formula & space group & theory & result \\
\hline
L12 YIn3 & - & LDA & unit cell volume (Z = 1) 92.03 Å³; volume per atom 23.01 Å³ \\
Ca3GaO & #221 & r2SCAN+rVV10 & unit cell volume 108.3 Å³; number of formula units Z 1; volume per atom 21.66 Å³ \\
PtPd2In & #123 & r2SCAN & unit cell volume 64.45 Å³; number of formula units Z 1 \\
Cu2TlAlSeS3 & #1 & PBEsol & unit cell volume 164.7 Å³; number of formula units Z 1; volume per atom 20.59 Å³ \\